Computed values

r2SCAN+U predicts that CrTc2O2F7 (space group C2) has a maximum local magnetic moment of 2.39 μB, a μ0M of 0.00 T and an energy advantage of parallel spin alignment over the best alternative arrangement of -127 meV per magnetic atom. r2SCAN+U gives TiVO3 (space group Pna21) a maximum local magnetic moment of 2.10 μB, a μ0M of 0.00 T and an energy advantage of parallel spin alignment over the best alternative arrangement of -115 meV per magnetic atom. r²SCAN predicts that Ta3Co2OsN (space group Fd-3m) has a maximum local magnetic moment of 1.12 μB, a μ0M of 0.00 T, an abs((N_↑ − N_↓)/(N_↑ + N_↓)) at EF of 0.00 % and an energy advantage of parallel spin alignment over the best alternative arrangement of -29 meV per magnetic atom. r2SCAN+U predicts that LaBi8Fe7(BO3)16 (space group P-1) (remark: the magnetic order is undecided) has a maximum local magnetic moment of 4.05 μB. r2SCAN+U predicts that Cs16Li16Co7O28(CO4) (space group P1) (remark: the magnetic order is undecided) has a maximum local magnetic moment of 2.96 μB, a μ0M of 0.05 T and an energy advantage of parallel spin alignment over the best alternative arrangement of -5 meV per magnetic atom. r²SCAN predicts that CuNiO3 (space group P21/m) has a maximum local magnetic moment of 0.55 μB, a μ0M of 0.00 T and an energy advantage of parallel spin alignment over the best alternative arrangement of -17 meV per magnetic atom. r²SCAN gives NbCrGe (space group P-62m) a maximum local magnetic moment of 2.68 μB, a μ0M of 0.59 T, an abs((N_↑ − N_↓)/(N_↑ + N_↓)) at EF of 69 % and an energy advantage of parallel spin alignment over the best alternative arrangement of 32 meV per magnetic atom. r²SCAN gives FeCo4 (space group I4/m) a maximum local magnetic moment of 2.99 μB, a μ0M of 2.20 T, an abs((N_↑ − N_↓)/(N_↑ + N_↓)) at EF of 64 % and an energy advantage of parallel spin alignment over the best alternative arrangement of 318 meV per magnetic atom. Experimentally, Fe0.2Co0.8 (alloy) has a saturation moment per atom of 1.95 μB.